Simulation summary

At the PET-OMAD-S (machine-learned potential) level, In8P3Sb5 (P3m1) shows a unit cell volume of 495.2 Å³, a number of atoms in the cell of 16 and a volume per atom of 30.95 Å³.

At the DFT-PBEsol level, CdCoRhSc (Imm2) shows a unit cell volume of 121.6 Å³ and a number of formula units Z of 2.

At the DFT-r2SCAN level, Zr<sub>7</sub>Al<sub>2</sub>MgN<sub>11</sub> (Cm) shows a unit cell volume of 1530 Å³, a number of formula units Z of 6 and a volume per atom of 12.14 Å³.

According to r2SCAN+rVV10, La<sub>2</sub>OCl<sub>3</sub> (C2/m) has a unit cell volume of 606.7 Å³ and a number of atoms in the cell of 24.

According to SevenNet-0+D3(BJ) (machine-learned potential), TaNb3O10 (Pm) (remark: doubtful: it relaxed to a cell whose proportions differ from the given one's by over 8%) has a unit cell volume of 236.0 Å³ and a number of atoms in the cell of 14.

At the PBE+D3(BJ) level, HfCl<sub>4</sub> (P2/c) shows a unit cell volume of 272.7 Å³, a number of formula units Z of 2 and a volume per atom of 27.27 Å³.

According to DFT-PBEsol, Cd3SeTe2 (P-3m1) has a unit cell volume (6 atoms) of 152.8 Å³.

At the r2SCAN+rVV10 level, chalcopyrite GaLiTe<sub>2</sub> (I-42d) shows a unit cell volume (Z = 4) of 471.7 Å³.

At the DFT-r2SCAN level, Ga<sub>4</sub>ZnCu<sub>3</sub>Y<sub>2</sub> (P-4m2) shows a unit cell volume of 170.3 Å³ and a number of atoms in the cell of 10.

According to rMS-RPBEl, BiPtMgLi (F-43m) has a unit cell volume (Z = 4) of 295.7 Å³.

At the PET-OMAD-S (machine-learned potential) level, MoGeSi (Pmc2<sub>1</sub>) shows a unit cell volume (12 atoms) of 176.1 Å³.

At the MACE-MPA-0 (machine-learned potential) level, Mn<sub>3</sub>Ti<sub>2</sub>Gd (P4/mmm) (remark: not the ground state) shows a unit cell volume (6 atoms) of 96.11 Å³ and a volume per atom of 16.02 Å³.